When monoclinic Li6TaNbO8 [P2, monoclinic] is calculated with r2SCAN, the net magnetic moment is 0.00 μB/formula unit.